[r²SCAN] orthorhombic Cr3FeCo4 (Fmm2, no. 42): unit-cell volume = 330.3 Å³, number of formula units Z = 4
[PBEsol] monoclinic AlCu2InO4 (C2/m, no. 12): unit-cell volume = 188.8 Å³, number of formula units Z = 2
[MACE-MPA-0 (machine-learned potential)] hexagonal HfZrAsP (P-6m2, no. 187): unit-cell volume (8 atoms) = 153.4 Å³
[PBEsol] Hf2TiC2N (P-3m1): unit-cell volume (6 atoms) = 67.48 Å³, volume per atom = 11.25 Å³
[r2SCAN+rVV10] monoclinic Pb4GdTe5 (C2/m, no. 12): unit-cell volume = 678.8 Å³, number of formula units Z = 2
[r²SCAN] Y2Ni3P (Fmmm): unit-cell volume = 814.6 Å³, number of formula units Z = 8
[PBEsol+D3(BJ)] rhombohedral In3SnGe2Sb3 (R3, no. 146): unit-cell volume (hexagonal axes, 27 atoms) = 668.0 Å³
[r²SCAN] orthorhombic B3NAs2 (Imm2, no. 44): unit-cell volume (12 atoms) = 130.1 Å³
[r2SCAN+rVV10] trigonal MgH2Te2 (P-3m1, no. 164): unit-cell volume = 116.5 Å³, number of formula units Z = 1
[r2SCAN+D3(BJ)] monoclinic SbTeSe4 (C2/c, no. 15): unit-cell volume (48 atoms) = 1289 Å³
[r2SCAN+D4] BiGaBr4 (C2/m): unit-cell volume = 800.6 Å³, number of formula units Z = 4
[PBE] zincblende BeS: unit-cell volume (8 atoms) = 116.7 Å³
[r²SCAN] Tl3Mn2ScSe6 (C2/m): unit-cell volume (Z = 2) = 592.1 Å³
[PBE] monoclinic CrFe3P2 (Pm, no. 6): unit-cell volume (18 atoms) = 199.3 Å³
[PBEsol] tetragonal Mg2HgO3 (P4/nmm, no. 129): unit-cell volume (12 atoms) = 137.3 Å³
[PBE] monoclinic MgCdZn2O4 (Pm, no. 6): unit-cell volume = 107.3 Å³, number of formula units Z = 1, volume per atom = 13.41 Å³